Calculated properties

monoclinic LuO$_2$ (C2/m) was studied in r2SCAN meta-GGA, where its unit cell volume equals 145.2 Å³ and its number of atoms in the cell equals 12.
Within PET-OMat-S (machine-learned potential), Cu3Al (Pmmn) is found to have a volume of the unit cell of 98.83 Å³, a number of formula units Z of 2 and a volume per atom of 12.35 Å³.
trigonal B$_2$O$_3$ (boron oxide) (P3$_2$) was studied in HSE06 hybrid DFT, where its unit cell volume equals 439.2 Å³ and its number of formula units Z equals 12.
LiMnAs (P4/nmm) was studied in r2SCAN+rVV10, where its unit cell volume (6 atoms) equals 94.44 Å³.
tetragonal KBaI$_3$ (P4/mbm) was studied in PET-OMat-S+D3(BJ) (machine-learned potential), where its unit cell volume equals 533.7 Å³ and its number of formula units Z equals 2.
monoclinic LuTaS$_4$ (C2/c) was studied in B3LYP+SOC, where its volume of the conventional unit cell (Z = 4) equals 530.8 Å³ and its volume per atom equals 22.12 Å³.
trigonal Mg$_3$Zn$_3$Se$_5$Te (P3m1) was studied in PBEsol0+SOC, where its conventional cell volume equals 300.0 Å³ and its number of atoms in the cell equals 12.
Within r2SCAN meta-GGA, rhombohedral PbMnF$_6$ (R$\bar{3}$) is found to have a volume of the unit cell (hexagonal axes, Z = 3) of 348.9 Å³ and a volume per atom of 14.54 Å³.
cubic ZrPtSi (F$\bar{4}$3m) was studied in DFT (PBE), where its conventional cell volume (Z = 4) equals 229.9 Å³.
Within DFT-LDA, monoclinic Ge$_2$Sb$_2$Se$_3$S$_2$ (Cm) is found to have a unit cell volume (Z = 2) of 423.3 Å³.
triclinic SrPb$_2$NdGaTi$_3$O$_{12}$ (P1) was studied in r2SCAN meta-GGA, where its cell volume equals 482.0 Å³, its number of formula units Z equals 2 and its volume per atom equals 12.05 Å³.
monoclinic boron sulfide (P2$_1$/c) was studied in revPBE+D3, where its cell volume (40 atoms) equals 730.4 Å³ and its volume per atom equals 18.26 Å³.